Computed values

GGA-PBEsol gives zincblende GaN (space group F-43m) a cell volume V of 91.11 Å³, a number of formula units Z of 4 and a volume per atom of 11.39 Å³.

DFT-LDA predicts that orthorhombic In6P5As (space group Pmm2) has a unit cell volume (12 atoms) of 302.6 Å³.

r²SCAN gives monoclinic Sm2W3Si4 (space group P21/c) a volume of the conventional unit cell (Z = 2) of 308.5 Å³.

GGA-PBEsol predicts that tetragonal Pd5InAl2 (space group I4/mmm) has a unit-cell volume of 237.3 Å³ and a number of atoms in the cell of 16.

GGA-PBEsol gives trigonal ordered Cd0.5Zn0.5O (space group P3m1) a unit cell volume (12 atoms) of 166.5 Å³ and a volume per atom of 13.88 Å³.

MACE-MPA-0 (machine-learned potential) predicts that monoclinic CaMg3Se4 (space group Cm) has a volume of the unit cell (16 atoms) of 466.5 Å³.

vdW-DF3-opt2 predicts that tetragonal CsBaTeF (space group P4/nmm) has a cell volume (8 atoms) of 267.7 Å³ and a volume per atom of 33.47 Å³.

GGA-PBEsol gives tetragonal K2ZrWSe6 (space group P4/mmm) a unit-cell volume (10 atoms) of 263.6 Å³.

GGA-PBEsol predicts that monoclinic Mg4SnTe2Se3 (space group Cm) has a volume of the unit cell of 596.6 Å³, a number of atoms in the cell of 20 and a volume per atom of 29.83 Å³.

HSE predicts that Ni2CuIn (space group P4/mmm) has a unit cell volume (Z = 1) of 52.23 Å³.

GGA-PBEsol predicts that ZrPtPdAu (space group Pmmm) has a unit-cell volume of 66.40 Å³, a number of atoms in the cell of 4 and a volume per atom of 16.60 Å³.

r²SCAN predicts that Y2Pt4AuGe3 (space group P-4m2) has a unit cell volume of 186.2 Å³, a number of formula units Z of 1 and a volume per atom of 18.62 Å³.

r²SCAN predicts that tetragonal Cu3MnFeS4 (space group I-42m) has a volume of the unit cell (36 atoms) of 628.2 Å³.

vdW-DF3-opt2 gives alunite (KAl3(SO4)2(OH)6) a cell volume (hexagonal axes, 78 atoms) of 726.2 Å³.

r²SCAN predicts that LaCu2Au4 (space group Pc) has a unit cell volume of 514.9 Å³ and a number of formula units Z of 4.

r²SCAN predicts that monoclinic YCoC2 (space group Cc) has a unit cell volume of 191.5 Å³ and a number of formula units Z of 4.

SevenNet-0+D3(BJ) (machine-learned potential) gives pyrochlore In2Si2O7 a unit cell volume of 855.3 Å³ and a number of atoms in the cell of 88.

GGA-PBEsol gives rhombohedral Ba4Pd2Au (space group R-3m) a volume of the unit cell (hexagonal axes) of 682.4 Å³, a number of atoms in the cell of 21 and a volume per atom of 32.50 Å³.

PET-OMat-S (machine-learned potential) predicts that hexagonal CrWB4 (space group P-6m2) has a unit cell volume of 102.8 Å³ and a number of atoms in the cell of 12.

r²SCAN gives orthorhombic Ti3ON (space group Imm2) a volume of the conventional unit cell (10 atoms) of 112.0 Å³.

PET-OMat-S (machine-learned potential) gives tetragonal MoFePtNi (space group P4mm) a volume of the conventional unit cell (4 atoms) of 54.09 Å³ and a volume per atom of 13.52 Å³.

TM gives wurtzite ZnS (space group P63mc) a volume of the unit cell of 77.67 Å³ and a number of formula units Z of 2.

r²SCAN predicts that tetragonal LaMnGe (space group P4/nmm) has a unit cell volume (Z = 2) of 137.3 Å³ and a volume per atom of 22.88 Å³.

WC gives tetragonal Sr2Ca2Sb2Se (space group I4/mmm) a unit cell volume (Z = 2) of 474.4 Å³.